DFT results

crystal & space group & theory & result \\
\hline
CuAl3P2Se2 & P-4m2 & LDA & conventional cell volume 163.2 Å³; number of atoms in the cell 8 \\
B20 CoSi & P2_13 & r²SCAN & conventional cell volume 84.24 Å³; number of formula units Z 4; volume per atom 10.53 Å³ \\